Calculated properties

Q: What does r2SCAN give for the tetragonal Al8CoSc2(113) surface [P4/mmm] (terminated by 2 Al over ScAl)?
A: The outer atoms move out from slab middle (Al) is 0.06 Å.